{"compound": "barium lanthanum aluminum sulfide (Ba2LaAlS5)", "space_group": "Cmc21, no. 36", "method": "r2SCAN+rVV10", "formation energy [eV atom⁻¹]": -2.18}
{"compound": "tin diselenide", "space_group": "Fd-3m, no. 227", "system": "electron transport", "method": "HSE06 + spin-orbit coupling", "thermoelectric power (TEP) at 300 K with doping of 1e+18 per cubic centimetre [μV/K]": -447, "thermoelectric power (TEP) at 300 K with doping of 1e+19 per cubic centimetre [μV/K]": -257, "thermoelectric power (TEP) at 300 K with doping of 1e+20 per cubic centimetre [μV/K]": -99, "thermoelectric power (TEP) at 300 K with doping of 1e+21 per cubic centimetre [μV/K]": -23}
{"compound": "Ca4ClF7", "space_group": "Pm, no. 6", "method": "DFT-HSE06", "formation energy [eV atom⁻¹]": -3.79}
{"compound": "bismuth selenide", "space_group": "C2/m, no. 12", "experiment": "Bi2Se3 (phase not stated): band gap 0.3 eV (bulk, approximate)", "method": "r2SCAN+D4", "calculated VBM–CBM gap [eV]": 0.68}
{"compound": "bismuth gallium zirconium oxide (BiGaZrO5)", "space_group": "C2/c, no. 15", "system": "electron transport", "method": "HSE06 + spin-orbit coupling", "thermoelectric power (TEP) at 600 K with doping of 1e+18 per cubic centimetre [μV/K]": -696, "thermoelectric power (TEP) at 600 K with doping of 1e+19 per cubic centimetre [μV/K]": -498, "thermoelectric power (TEP) at 600 K with doping of 1e+20 per cubic centimetre [μV/K]": -302, "thermoelectric power (TEP) at 600 K with doping of 1e+21 per cubic centimetre [μV/K]": -121}
{"compound": "Hf4NiSi", "space_group": "I422", "method": "DFT-PBEsol", "formation energy [eV atom⁻¹]": -0.53}
{"compound": "Mn3O2F6", "space_group": "Pc, no. 7", "method": "r2SCAN+U", "formation energy [eV atom⁻¹]": -2.46}
{"compound": "Zr9S2(101)/Ag(110) interface", "method": "r2SCAN+rVV10", "ideal work of separation (W_sep) [J m-2]": 2.75, "minimum atom–atom distance between film and substrate [Å]": 2.67, "contact potential difference Φ(film) − Φ(substrate) [eV]": -0.83}
{"compound": "Ba5Al5Sn", "space_group": "P-6m2", "method": "PBEsol + spin-orbit coupling", "ħω_p [eV]": 2.3, "root mean square electron velocity on the Fermi surface [×10⁶ m/s]": 0.43, "ħω_ln [meV]": 11, "coupling-weighted RMS phonon energy [meV]": 16, "Eliashberg function moment 2∫ω α²F(ω) dω [meV²]": 87, "λ-weighted median phonon energy [meV]": 10}
{"compound": "ordered In0.25Ga0.75Te0.25Se0.75", "space_group": "Cm, no. 8", "system": "free-standing 2D crystal, number of layers: 1", "method": "HISS", "calculated VBM–CBM gap [eV]": 2.20}
{"compound": "Y-Co-Al compound Y3Co6Al2", "space_group": "Im-3m, no. 229", "method": "DFT-r2SCAN", "ρ [g cm⁻³]": 6.33}
{"compound": "amorphous Ge31As9Se60", "method": "a learned potential", "mass density [g cm⁻³]": 4.189, "atomic number density ρ0 [atoms/nm³]": 32.918, "average coordination number Z": 2.719}
{"compound": "SrCaMo2O8", "space_group": "P-1", "system": "2 + 2 superlattice", "method": "r2SCAN+rVV10", "remark": "doubtful: it includes the strain energy of another functional's geometry", "formation energy [eV atom⁻¹]": -2.84}
{"compound": "zirconium vanadium carbide (Zr4V2C3)", "space_group": "P31m, no. 157", "method": "mBEEF", "formation energy [eV atom⁻¹]": -0.49}
{"compound": "Ba-La-Ru-In compound BaLaRuIn2", "space_group": "P4/mmm, no. 123", "method": "DFT-r2SCAN", "average partial charge on barium by Bader partitioning [e]": 1.01, "average partial charge on lanthanum by Bader partitioning [e]": 1.13, "average partial charge on ruthenium by Bader partitioning [e]": -1.09, "average partial charge on indium by Bader partitioning [e]": -0.53}
{"compound": "V2O3(SeO3)2", "space_group": "P21/c, no. 14", "system": "native vanadium interstitial", "method": "r2SCAN+rVV10 with HSE06 band edges", "remark": "further charges may be stable", "ε(5+/4+) − Ev [eV]": 0.71, "Ec − ε(5+/4+) [eV]": 2.59, "ε(4+/3+) − Ev [eV]": 1.17, "Ec − ε(4+/3+) [eV]": 2.13, "ε(3+/2+) − Ev [eV]": 1.86, "Ec − ε(3+/2+) [eV]": 1.44}
{"compound": "BN", "space_group": "F-43m", "system": "Mn on B's site", "method": "the study of a defect (r2SCAN, against HSE06's band edges)", "defect formation energy at mid-gap under the most favorable growth conditions [eV]": 5.68}
{"compound": "copper metavanadate", "space_group": "P-1, no. 2", "system": "(001)-plane biaxial strain: -0.8%", "method": "PET-OMat-S (machine-learned potential)", "volume [Å3/atom]": 13.6}
{"compound": "alpha-sodium azide", "method": "r2SCANh", "calculated VBM–CBM gap [eV]": 5.11}
{"compound": "gamma′-GaSe", "space_group": "R-3m", "system": "at 600 K", "method": "r2SCAN+rVV10", "median group velocity of heat-carrying phonons along the direction of lowest thermal conductivity [km/s]": 1.1, "median phonon lifetime (heat-carrying modes, minimum-κ direction) [ps]": 46}
{"compound": "Ag2HgSiS4", "space_group": "I-42m, no. 121", "method": "GW (G₀W₀@r2SCAN)", "calculated VBM–CBM gap [eV]": 1.58}
{"compound": "strontium stannate", "space_group": "Imma, no. 74", "system": "Ir at the Sn position, on 1 of 6 sublattice sites", "experiment": "undoped SrSnO3 (Pnma): band gap 4.0 eV (approximate value)", "method": "DFT-HSE06", "remark": "doubtful", "calculated widest band gap in the vicinity of the Fermi level [eV]": 1.669}
{"compound": "Pd-Pt-In compound Pd3Pt4In", "space_group": "I4/mmm, no. 139", "method": "DFT-r2SCAN", "volume-normalized absorption cross section of a small nanosphere in water (400–700 nm) [μm²/μm³]": 14, "volume-normalized absorption cross section of a small nanosphere in water (700–1350 nm) [μm²/μm³]": 3.0}
{"compound": "Ag-Au compound AgAu", "space_group": "R-3m, no. 166", "method": "DFT-r2SCAN", "net spin moment [Bohr magnetons per atom]": 0.00}